| crystal | space group | functional | B (HSE06) [GPa] | G_HSE06 [GPa] | elastic modulus E at the HSE06 level [GPa] |
|---|---|---|---|---|---|
| KMn3O6 | Cmcm, #63 | HSE06 hybrid DFT | 65 | 35 | 90 |